Computed values

formula & space group & case & method & remark & result \\
\hline
triclinic RbHg$_{2}$ScF$_{8}$ & #2 & - & r2SCAN shifted to the HSE06 gap & - & onset of direct absorption at 1 per μm 5.05 eV; calculated onset above band gap 0.66 eV; onset of direct absorption at 10 per μm 6.14 eV; direct absorption at 589 nm 0.00 per μm; efficiency of an ideal solar cell 0.5 μm thick by direct absorption 0.0 % \\
As$_{39}$Se$_{61}$ glass & - & - & r2SCAN+rVV10 & a learned potential made the glass; this method failed its lab check; its conductivities tend to be low & Allen-Feldman thermal conductivity at 300 K 0.147 W/(m K); thermal diffusivity at 300 K 0.109 mm²/s \\
orthorhombic RbH$_{2}$Cl & #59 & - & r2SCAN+rVV10 & - & energy above hull 31 meV/atom; cohesive energy 2.82 eV/atom; density 2.37 g/cm³ \\
monoclinic SrScBS$_{4}$ & #11 & - & DFT (r2SCAN) & - & mean Bader basin volume (Sr) 18.6 Å³; mean Bader basin volume (Sc) 10.6 Å³; mean Bader basin volume (B) 3.5 Å³; mean Bader basin volume (S) 26.7 Å³ \\
cubic HfFe$_{5}$ & #216 & - & DFT (r2SCAN) & - & states at Fermi level with spin-orbit coupling 0.38 per eV per atom; cohesive energy with spin-orbit coupling 4.98 eV/atom \\
tetragonal FeAl$_{5}$ & #140 & (112) facet & DFT (r2SCAN) & - & work function 4.24 eV \\
hexagonal Ga$_{4}$Se$_{3}$S & #186 & - & r2SCAN+SOC & - & undoped Seebeck coefficient (a, 900 K) -643 μV/K \\
tetragonal MgCo$_{4}$P$_{2}$ & #136 & - & DFT (r2SCAN) & - & mean Bader charge (Mg) 1.69 e; mean Bader charge (Co) 0.01 e; mean Bader charge (P) -0.87 e \\
BaPt2Sn2 & P21/m & - & DFT (r2SCAN) & - & interband ε2 (0.5 eV) 51; interband ε2 (0.75 eV) 50; interband ε2 (1 eV) 40; interband ε2 (1.25 eV) 32; interband ε2 (1.5 eV) 25; interband ε2 (2 eV) 15 \\
cubic Ni$_{8}$RhS$_{8}$ & #225 & - & DFT (r2SCAN) & - & wavelength (dip in reflectance) 400 nm; reflectance (dip in reflectance) 47 % \\
trigonal RbMgScBr$_{6}$ & #163 & - & r2SCAN+rVV10 & - & field gradient Vzz (Br) -11.5 ×10²¹ V/m²; field gradient's asymmetry (Br) 0.55; quadrupole coupling size (Br) 86.1 MHz; highest NQR line (Br) 45.2 MHz \\
Cd0.75Zn0.25GeP2 & I-42d & random alloy & hybrid DFT (HSE06) & - & gaps to the conduction edge at other points (zone-boundary point k = (0.5, 0.5, 0)) 1.94 eV; gaps to the conduction edge at other points (near k = (0.14, 0, 1)) 2.02 eV \\
La3Sn7 on InP(001) & - & - & DFT (r2SCAN) & - & interface energy -0.15 J/m² \\
orthorhombic Hf$_{2}$ZrNiRh$_{2}$Al$_{3}$ & #38 & - & DFT (r2SCAN) & - & elastic constant (C11) 189 GPa; elastic constant (C12) 144 GPa; elastic constant (C13) 147 GPa; elastic constant (C22) 243 GPa; elastic constant (C23) 98.5 GPa; elastic constant (C33) 243 GPa \\
CaMg2Ga & Cmcm & - & DFT (r2SCAN) & - & width of hyperbolic range 0.00 eV; mean interband ε2 from 800 to 2500 nm 29 \\
trigonal CsTlSnCl$_{6}$ & #149 & - & r2SCAN+rVV10 & - & energy above hull 117 meV/atom; cohesive energy 3.09 eV/atom; density 3.38 g/cm³; formation energy with spin-orbit coupling -1.456 eV/atom \\
monoclinic In$_{2}$GaAlP$_{3}$Sb & #8 & -2% biaxial strain in the (001) plane & hybrid DFT (HSE06) & without LO-TO splitting & highest zone-center phonon frequency 401 cm-1 \\
amorphous Zr60Si27Sr13 oxide & - & - & r2SCAN+rVV10 & a learned potential made the glass & density 4.54 g/cm³ \\
orthorhombic Ba$_{2}$AuTeSe$_{5}$ & #36 & - & r2SCAN+rVV10 & - & states at the Fermi level 0.20 per eV per atom \\
trigonal Hf$_{4}$Te$_{3}$Se$_{3}$S$_{2}$ & #156 & temperature: 300, bands: hse06, doping: 20 & Boltzmann transport with scattering in proportion to the density of states (r2SCAN's bands fitted to HSE06's, with spin-orbit coupling) & - & Seebeck coefficient with 10²⁰ electrons per cm³ at 300 K, with scattering in proportion to the density of states -80 μV/K; Seebeck coefficient with 10²⁰ holes per cm³ at 300 K, with scattering in proportion to the density of states 44 μV/K \\
orthorhombic CuMg$_{3}$O$_{4}$ & #65 & neutral missing copper atom, Cu-rich & DFT (r2SCAN) & - & formation energy 0.96 eV \\
trigonal CoAuSb$_{2}$ & #164 & - & r2SCAN+SOC & - & orbital moments (spins along c, Au) 0.007 μB; orbital moments (spins along a, Au) 0.010 μB \\
trigonal V$_{2}$PdAgS$_{4}$ & #164 & - & optB88-vdW & - & density of states within about 0.4 eV of the Fermi level 0.443 states/eV per atom \\
pyrochlore Dy$_{2}$Ru$_{2}$O$_{7}$ & - & - & DFT (r2SCAN) & - & electrons per atom (filled shells, Dy 5d) 1.1; band centre from the valence band top (filled shells, Dy 5d) -4.73 eV; electrons per atom (filled shells, Ru 4d) 5.9; band centre from the valence band top (filled shells, Ru 4d) -3.60 eV; electrons per atom (filled shells, O 2p) 4.9; band centre from the valence band top (filled shells, O 2p) -4.30 eV \\
Sc6RhAg5 & Cmmm & - & DFT (r2SCAN) & - & electrons per atom (filled shells, Sc 3d) 1.8; band centre from the Fermi level (filled shells, Sc 3d) -1.87 eV; electrons per atom (filled shells, Rh 4d) 8.4; band centre from the Fermi level (filled shells, Rh 4d) -2.67 eV; electrons per atom (filled shells, Ag 4d) 9.7; band centre from the Fermi level (filled shells, Ag 4d) -5.39 eV \\
R$\bar{3}$ La$_{4}$Ti$_{3}$O$_{12}$(10$\bar{1}$4)/Fd$\bar{3}$m Si(100) interface & - & - & r2SCAN+rVV10 & - & work of separation 1.65 J/m²; shortest distance across 1.69 Å; interface dipole -2.38 eV \\
orthorhombic RbTlInNbTe$_{4}$ & #23 & on the lattice of CsTlInNbTe4 & DFT-PBEsol & - & lowest optical phonon at the zone centre (negative if imaginary) 17.97 cm⁻¹ \\
trigonal Co$_{2}$In$_{2}$Ge & #164 & - & hybrid DFT (HSE06) & without LO-TO splitting & highest zone-center phonon frequency 240 cm-1 \\
trigonal RuNi & #156 & (11$\bar{2}$0) facet, 5.3 Å film & hybrid DFT (HSE06) & - & calculated band gap 0.00 eV \\
Hf4MnPd15 & P4/mmm & - & DFT (r2SCAN) & - & states at Fermi level with spin-orbit coupling 0.16 per eV per atom \\
KNaTe & Pnma & K vacancy, in the growth that favours it most & r2SCAN+rVV10 with HSE06 band edges & further charges may be stable & formation energy with Fermi level in mid gap 0.18 eV \\
monoclinic BaSr$_{2}$S$_{3}$ & #15 & - & r2SCAN+D3(BJ)+SOC & - & formation energy -2.54 eV/atom \\